Computed values

1. non-crystalline SbTeSe (atomic ratio Sb:Te:Se = 47:24:29): r2SCAN+rVV10 (remark: a learned potential made the glass; this method failed its lab check; its conductivities tend to be low) Allen-Feldman thermal conductivity (600 K) 0.165 W/(m K)
2. RbAuPo in Pmma: r2SCAN+rVV10 density 7.34 g/cm³, energy above competing phases -7 meV/atom, cohesive energy 2.97 eV/atom
3. LaY5Al4 in P4/mmm, neutral missing La atom, 40 atoms per supercell: DFT-r2SCAN density of states within about 0.4 eV of the Fermi level 0.663 states/eV per atom
4. Sr2Cr2OSe2F2 in I4/mmm: DFT-r2SCAN hole mass (in the ab plane) 0.83 m_e
5. HfTi2C2N in I4mm: DFT-PBEsol (remark: without LO-TO splitting) top optical phonon 688 cm-1
6. HgZn(SCN)4 in I-4: DFT-r2SCAN electrons per atom (filled shells, Hg 5d) 10, band centre from the valence band top (filled shells, Hg 5d) -5.76 eV, electrons per atom (filled shells, Zn 3d) 9.9, band centre from the valence band top (filled shells, Zn 3d) -5.04 eV, electrons per atom (filled shells, C 2p) 2.1, band centre from the valence band top (filled shells, C 2p) -3.94 eV
7. Pd3AuIn in C2/c: r2SCAN+SOC (remark: doubtful: it includes the strain energy of another functional's geometry) energy of formation -0.41 eV/atom
8. hafnium triiodide in P63/mcm: r2SCAN+rVV10 reflectance (450 nm) 19 %, reflectance (550 nm) 16 %, reflectance (633 nm) 13 %, reflectance (650 nm) 12 %